r2SCAN meta-GGA run on Ca3Pd4As4 in Pmmm finished: optical reflectivity R at 450 nm = 38 %, optical reflectivity R at 550 nm = 38 %, optical reflectivity R at 633 nm = 39 %, optical reflectivity R at 650 nm = 40 %
r2SCAN meta-GGA run on intermetallic CrRh4Pt4 in I4/mmm, No. 139 finished: optical reflectivity R at 450 nm = 70 %, optical reflectivity R at 550 nm = 72 %, optical reflectivity R at 633 nm = 74 %, optical reflectivity R at 650 nm = 74 %
r2SCAN meta-GGA run on intermetallic Mg4AuZn3 in R-3m, No. 166 finished: optical reflectivity R at 450 nm = 80 %, optical reflectivity R at 550 nm = 89 %, optical reflectivity R at 633 nm = 90 %, optical reflectivity R at 650 nm = 90 %
r2SCAN meta-GGA run on ordered Zr0.5Ti0.5Ir in P4/mmm, No. 123 finished: optical reflectivity R at 450 nm = 54 %, optical reflectivity R at 550 nm = 57 %, optical reflectivity R at 633 nm = 56 %, optical reflectivity R at 650 nm = 55 %
r2SCAN+rVV10 run on intermetallic In5Ga2Bi2 in Cmce, No. 64 finished: optical reflectivity R at 450 nm = 80 %, optical reflectivity R at 550 nm = 81 %, optical reflectivity R at 633 nm = 81 %, optical reflectivity R at 650 nm = 81 %
r2SCAN meta-GGA run on Sr2Au2Sn in Immm finished: optical reflectivity R at 450 nm = 53 %, optical reflectivity R at 550 nm = 59 %, optical reflectivity R at 633 nm = 66 %, optical reflectivity R at 650 nm = 67 %
r2SCAN meta-GGA run on intermetallic Ba2Pd2Sn in Fdd2, No. 43 finished: optical reflectivity R at 450 nm = 41 %, optical reflectivity R at 550 nm = 49 %, optical reflectivity R at 633 nm = 58 %, optical reflectivity R at 650 nm = 58 %
r2SCAN meta-GGA run on Hf2TiAgC in P4/mmm finished: optical reflectivity R at 450 nm = 49 %, optical reflectivity R at 550 nm = 46 %, optical reflectivity R at 633 nm = 46 %, optical reflectivity R at 650 nm = 46 %
r2SCAN meta-GGA run on intermetallic SrNiPdGa2 in I-4m2, No. 119 finished: optical reflectivity R at 450 nm = 50 %, optical reflectivity R at 550 nm = 59 %, optical reflectivity R at 633 nm = 62 %, optical reflectivity R at 650 nm = 61 %
r2SCAN meta-GGA run on Nb3SiC in Cmcm finished: optical reflectivity R at 450 nm = 50 %, optical reflectivity R at 550 nm = 53 %, optical reflectivity R at 633 nm = 55 %, optical reflectivity R at 650 nm = 55 %
r2SCAN+rVV10 run on barium indium gallium arsenide (Ba2InGa2As4) in C2/m, No. 12 finished: optical reflectivity R at 450 nm = 43 %, optical reflectivity R at 550 nm = 38 %, optical reflectivity R at 633 nm = 36 %, optical reflectivity R at 650 nm = 35 %
r2SCAN+rVV10 run on AgInBi in Immm finished: optical reflectivity R at 450 nm = 72 %, optical reflectivity R at 550 nm = 77 %, optical reflectivity R at 633 nm = 76 %, optical reflectivity R at 650 nm = 77 %